Simulation summary

Calculations on trigonal Mn<sub>2</sub>Ga<sub>2</sub>Se<sub>5</sub> in P-3m1, #164 with DFT-HSE06 yield a computed smallest direct gap of 1.02 eV.